Computed values

Calculations on substitutional phosphorus on the nitrogen site in cubic Ti4C3N (Pm-3m, cubic) (1 in 4) with DFT (r2SCAN) (remark: doubtful) yield an energy of substitution of 3.59 eV.